First-principles data

formula & symmetry & theory & volume of the unit cell (10 atoms) [Å³] & volume per atom [Å³] \\
\hline
Co3Cd2 & P4/mmm & r2SCAN & 146.9 & 14.69 \\